Computed values

r2SCAN predicts that LiVS2 (P-3m1) has a states at the Fermi level of 0.11 per eV per atom.
r2SCAN predicts that HfO<sub>3</sub>Sr (R-3, No. 148) has an isochoric specific heat at 298 K of 0.319 J/(g K).
r2SCAN predicts that amorphous ZnO–In<sub>2</sub>O<sub>3</sub>–Al<sub>2</sub>O<sub>3</sub> (75.8 mol% ZnO, 19.9 mol% In<sub>2</sub>O<sub>3</sub>, 4.3 mol% Al<sub>2</sub>O<sub>3</sub>) (remark: a learned potential made the glass) has a static dielectric constant of 13.658.
r²SCAN+rVV10 predicts that AuIn<sub>5</sub>Se<sub>8</sub> (C2, No. 5) has an electrons per atom (filled shells, Au 5d) of 9.7, a band centre from the valence band top (filled shells, Au 5d) of -2.94 eV, an electrons per atom (filled shells, In 5s) of 1.0, a band centre from the valence band top (filled shells, In 5s) of -6.54 eV, an electrons per atom (filled shells, In 5p) of 1.6 and an electrons per atom (filled shells, Se 4p) of 4.5.
r2SCAN gives GaZn<sub>2</sub> (I4/mmm, No. 139) a mean Bader charge (Zn) of 0.04 e and a mean Bader charge (Ga) of -0.09 e.
HSE06 gives Sr3Sc2O5F2 (I4/mmm) a theoretical band gap of 5.29 eV.
r2SCAN gives KNiUS3 (Cmcm) a net moment of 0.17 μB per atom.
r2SCAN predicts that Ti4GaAsN2 (P-6m2) has a bulk modulus of 173 GPa.
r²SCAN+U gives Ca2NpO5 (C2/c) a field gradient Vzz (Ca) of 2.08 ×10²¹ V/m², a field gradient's asymmetry (Ca) of 0.34, a quadrupole coupling size (Ca) of 2.05 MHz and a highest NQR line (Ca) of 0.434 MHz.
r²SCAN+rVV10 predicts that Cs3NaPu2Br9 (P-3m1) has a nearest neighbours (Na–Br) of 2.83 Å, a nearest neighbours (Pu–Br) of 2.85 Å and a nearest neighbours (Cs–Br) of 3.99 Å.
PBEsol gives O<sub>6</sub>ScTaZr (P4<sub>2</sub>nm, No. 102) ((001) in-plane biaxial strain of +2.4%) a volume of 12.5 Å³ per atom.
r²SCAN+rVV10 with HSE06 band edges predicts that P on Se's site in Ge4Se9 (Pca21) (site 4a at 0.18 0.54 0.81, in the growth that favours it most) has a formation energy with Fermi level at valence band top (charge +1) of 0.77 eV, a formation energy with Fermi level at valence band top (charge 0) of 1.56 eV and a formation energy with Fermi level at valence band top (charge -1) of 2.44 eV.
r2SCAN gives CGa<sub>6</sub>Ti<sub>10</sub> (P-31m, No. 162) a shear modulus of 87.3 GPa, a Young's modulus of 214 GPa, a Poisson ratio of 0.23, a density of 5.71 g/cm³, a hydrostatic bulk modulus of 130 GPa and a universal anisotropy index of 0.16.
r²SCAN+rVV10 gives Br<sub>5</sub>PuY (P2<sub>1</sub>/m, No. 11) a plasma frequency of 0.36 eV, a rms Fermi velocity of 1.23 ×10⁵ m/s, a resistivity times mean free path of 524 ×10⁻¹⁶ Ω m², a lowest plasma frequency of 0.10 eV, a highest plasma frequency of 0.59 eV and a resistivity times mean free path along best axis of 197 ×10⁻¹⁶ Ω m².
r²SCAN+U gives MgO<sub>8</sub>P<sub>2</sub>SrV (P-1, No. 2) a mean on site force constant (Sr) of 101 N/m, a mean on site force constant (Mg) of 161 N/m, a mean on site force constant (V) of 253 N/m, a mean on site force constant (P) of 1010 N/m and a mean on site force constant (O) of 338 N/m.
r2SCAN predicts that SrIrF6 (R-3) has an energy of formation of -2.65 eV per atom.
r2SCAN predicts that RhRuSnTi (F-43m, No. 216) has a Curie temperature of 230 K, a mean field temperature of 301 K, a Curie Weiss temperature of 296 K and a magnon bandwidth of 580 meV.
r2SCAN predicts that Gd<sub>2</sub>O<sub>6</sub>S (C2/c, No. 15) has a hole mass (along b) of 1.6 m_e and a hole mass (along c) of 2.4 m_e.
r2SCAN predicts that ThNiIn (P-62m) has an electrons per atom (filled shells, In 5s) of 1.1, a band centre from the Fermi level (filled shells, In 5s) of -5.94 eV, an electrons per atom (filled shells, In 5p) of 2.2 and a band centre from the Fermi level (filled shells, In 5p) of -2.47 eV.
r2SCAN predicts that BaErCuS3 (Cmcm) (at 300 K) has a median free path (heat carriers) of 19 nm, a median speed (heat carriers) of 1.7 km/s and a median lifetime (heat carriers) of 12 ps.
r2SCAN gives NbO<sub>4</sub>Sc (C2/m, No. 12) an elastic constant (C46) of 0.2 GPa.
r2SCAN predicts that Ca2Au3Ga2 (Cmcm) has a states at the Fermi level of 0.35 per eV per atom.
r²SCAN+rVV10 predicts that the orthorhombic BaTiO<sub>3</sub> (010)/CaF<sub>2</sub> (110) interface has a work of separation of 1.14 J/m², a shortest distance across of 2.24 Å and an interface dipole of 1.43 eV.
SCAN predicts that Be<sub>37</sub>P<sub>26</sub>Si<sub>5</sub> (C222, No. 21) has a theoretical band gap of 0.95 eV.